- trigonal KLiSnBr6 in P-31c, No. 163: r²SCAN+rVV10 field gradient Vzz (K) -0.70 ×10²¹ V/m², field gradient's asymmetry (K) 0.00, quadrupole coupling size (K) 1.02 MHz, highest NQR line (K) 0.508 MHz, field gradient Vzz (Li) 0.008 ×10²¹ V/m², field gradient's asymmetry (Li) 0.00
- rhombohedral Mg2MnWO6 in R3, No. 146: r²SCAN+U shifted to the HSE06 gap refractive index at 589 nm (across c) 2.21, refractive index at 589 nm (along c) 2.20